First-principles data

Compound & Space group & System & Functional & Remark & Result & experiment \\
\hline
ordered TiNiIrGa0.5Al0.5 & P-4m2, no. 115 & - & DFT-r2SCAN & - & free-carrier plasma energy without interband screening 2.02 eV; lowest principal unscreened plasma frequency 1.86 eV; lowest-energy plasmon 19.69 eV; solar absorptivity of the opaque material 45 %; daylight transmittance of a 10 nm film 16 %; bandwidth of hyperbolic dispersion 0.00 eV & - \\
(1 1 1)-oriented Ni4TiGeO8 surface & F-43m, no. 216 & top layer a half-occupied layer of Ni, then 4 O and Ti, from the bulk band edges & DFT-HSE06 & - & VBM depth below vacuum 5.58 eV & - \\
Zr3Se & P4_2/n, no. 86 & - & DFT-r2SCAN & metallic, and in good metals electrons carry most of the heat & bulk/shear modulus ratio 2.25; longitudinal speed of sound 5.21 km/s; S-wave velocity VS 2.75 km/s; average sound velocity 3.07 km/s; Debye temperature θD 334 K; minimal lattice thermal conductivity (k_min) 0.79 W/(m·K) & - \\
(10-11)-oriented SrOs2O6 surface & P-31m, no. 162 & thickness t = 3.4 Å & DFT-HSE06 & - & VBM depth below vacuum 4.83 eV & - \\
AgPbPuCl6 & P42nm & - & r2SCAN+rVV10 & - & absolute local spin moment on Pu including SOC 4.54 μB; net spin moment with SOC 4.85 μB per formula unit & - \\
ErAgUS4 & Imma & - & DFT-HSE06 & 4f levels left out & computed minimum vertical gap between the valence and conduction bands 1.97 eV & - \\
K2AuP & Cmcm, no. 63 & O replacing P (OP), at the chemical potential limit most favorable to the defect & r2SCAN+rVV10 with HSE06 band edges & - & E_form (EF at midgap) 2.37 eV & - \\
Ge0.75Mg0.25Se & Immm, no. 71 & chemically disordered alloy & r2SCAN+rVV10 & The cell didn't keep the structure that is given, since the atoms of one kind of site moved 0.13 Å together, so its values are those of a distorted form; The semilocal gap was 0.16 eV narrower at other k-points than at the end members' valleys, so the gap is too wide by about that & ΔEf -0.48 eV atom⁻¹ & - \\
zinc-blende cadmium telluride & - & - & DFT-r2SCAN & - & C33 51.5 GPa; C44 19.8 GPa; C66 19.8 GPa & C44 = 20.95 GPa (zincblende, 77 K) \\
distrontium cerate (Sr2CeO4) & Pbca, no. 61 & (0 0 1) face & DFT-r2SCAN & - & VBM depth below vacuum 4.13 eV & - \\
LiAuF4 & C2/c & Eu on Li's site & r2SCAN with HSE06 band edges & - & zero-phonon line for electron capture in charge state +2 2.67 eV; E_rel (e⁻ capture at q = +2) 0.45 eV; average phonon energy for electron capture in charge state +2 55 meV; lower limit of the Huang-Rhys parameter for electron capture at q = +2 8.2; classical barrier height Eb for radiationless electron capture at defect charge +2 2.73 eV; peak photon energy emitted if electron capture by the +2 charge state is radiative 2.22 eV & - \\
Fr2ZnF6 & Fm-3m, no. 225 & - & DFT-r2SCAN & - & absolute local spin moment on Zn including SOC 0.44 μB; absolute local spin moment on F including SOC 0.25 μB & - \\
Ag2PdGeSe4 & I-4, no. 82 & - & r2SCAN+rVV10 & - & color coordinate L* 53; color coordinate a* 3; yellowness (b*) 1; C* value in CIELAB color space 3 & - \\
ordered Ca0.5Ba0.5TiO3 & Amm2, no. 38 & - & DFT (LDA) & - & polycrystalline shear wave velocity 3.698 km/s; Debye temperature derived from elastic moduli 535.7 K & - \\
BaMnGeS4 & Fdd2, no. 43 & - & DFT-HSE06 & - & computed Eg 3.19 eV & - \\
Sc2TiO5 & Cmcm, no. 63 & - & DFT-r2SCAN & - & crystal density 3.62 g cm⁻³; crystal binding energy relative to isolated atoms 7.02 eV atom⁻¹ & - \\
Pd occupying the Ti site at the junction of C49 TiSi2(131) with Si(111) & - & 1.3×10¹⁴ cm⁻² & DFT-r2SCAN & another sort of site lies lower; a nearly equal site gives another shift; an idealized interface; this method failed its lab check & Schottky barrier height for electrons 0.55 eV; hole barrier height 0.23 eV & - \\
SrMn2P2 & I4/mmm & temperature: 300 & DFT-HSE06 & - & fraction of the scattering of heat-carrying phonons arising from four-phonon (4ph) processes in an HSE06 Boltzmann transport calculation at 300 K 16.0 %; phonon mean free path at 50% cumulative lattice thermal conductivity at 300 K (BTE, HSE06) 8.5 nm & - \\
LaFAt2 & R3m, no. 160 & 2D sheet, 2-layer slab & r2SCAN+D3(BJ) & - & energy of cleavage 0.24 J m-2 & - \\
ScCuIn2 & Cmcm & - & DFT-r2SCAN & - & modulus of rigidity 41.5 GPa; Young's modulus 107 GPa; Poisson's coefficient ν 0.29; crystal density 7.12 g cm⁻³; bulk modulus B 84.8 GPa; universal anisotropy index A^U 0.72 & - \\
Ba3InO & Pm-3m, no. 221 & biaxially strained by +3% in the (001) plane & DFT-r2SCAN & - & crystal density 5.236 g cm⁻³; mean distance to the closest neighbouring atom 2.984 Å; distance from oxygen to the closest atom in its first coordination shell 2.676 Å; distance from oxygen to the furthest atom in its first coordination sphere 2.836 Å; (001) out-of-plane strain -2.806 % & - \\
ErSCl & Pmmn, no. 59 & - & r2SCAN+rVV10 and r2SCAN & - & electron Fröhlich coupling constant 2.32; electron polaron binding energy 79 meV; electron polaron effective mass 1.1 m₀; average longitudinal optical (LO) phonon energy 33 meV & - \\
SnPbMg2Se2Te2 & P3m1, no. 156 & biaxially strained by -1% in the (0001) plane & DFT (LDA) & - & me* 0.33 m₀ & - \\
Ti3TaAl2C2 & P3m1, no. 156 & - & DFT-r2SCAN & - & principal component of the electric field gradient at the tantalum site 9.50 ×10²¹ V/m²; EFG asymmetry parameter η at the Ta site 0.00; absolute value of the nuclear quadrupole coupling constant of tantalum 728 MHz; Ta NQR frequency ν_NQR (highest line) 156 MHz & - \\
Na2Se(111) on a SrCl2(111) substrate & - & - & r2SCAN+rVV10 & - & interfacial work of separation 0.472 J m-2; shortest interatomic distance across the interface 3.23 Å; interface dipole -0.982 eV & - \\
amorphous Ta-La-Ti-O (cation ratio Ta:La:Ti = 57:35:8) & - & - & r2SCAN+rVV10 & a learned potential made the glass & mass per unit volume 7.171 g cm⁻³; Young's modulus 88.313 GPa; average cation CN 6.418; average distance between bonded atoms 2.206 Å; formation energy E_f -3.346 eV atom⁻¹ & - \\
(1 1 2)-oriented WCoB surface & Pnma, no. 62 & spin-paired calculation & DFT-r2SCAN & - & work function φ 4.89 eV & - \\
RuSn2 & I4/mcm, no. 140 & W replacing Sn (WSn), substituted fraction x = 1/16 & DFT-PBEsol & - & ΔE_sub 1.93 eV & - \\
Li3OsBr8 & C222, no. 21 & - & r2SCAN+rVV10 shifted to the HSE06 gap & - & refractive index n along [100] at λ = 589 nm 2.25; refractive index n along [010] at λ = 589 nm 1.69; nc(589 nm) 1.58 & - \\
Sc3RhGa2AlGe2 & Amm2, no. 38 & - & DFT-r2SCAN & - & elastic stiffness constant C11 209 GPa; elastic stiffness constant C12 73.9 GPa; elastic stiffness constant C13 72.7 GPa; elastic stiffness constant C22 194 GPa; elastic stiffness constant C23 61.2 GPa; elastic stiffness constant C33 193 GPa & - \\
ordered Ge2.5Si2.5C2 & R3m, no. 160 & - & DFT-PBEsol & - & density of states within about 0.4 eV of the Fermi energy 0.211 states/eV per atom & - \\
ordered W0.5Mo0.5Te2 & Cmm2, no. 35 & - & r2SCAN+rVV10 shifted to the HSE06 gap & - & static refractive index n(0) 3.76; optical dielectric constant 14.1; refractive index n (λ = 589 nm) 4.54; long-wavelength birefringence 0.831; optical birefringence at 589 nm 1.093; photon energy at which the direct absorption coefficient reaches 1 μm⁻¹ 1.45 eV & - \\